{"compound": "LiOH", "space_group": "P1", "system": "species: H2O, start: crystal", "method": "r²SCAN+rVV10", "remark": "the crystal is unstable", "mean ΔE for complete H₂O loss [eV per molecule]": 1.29}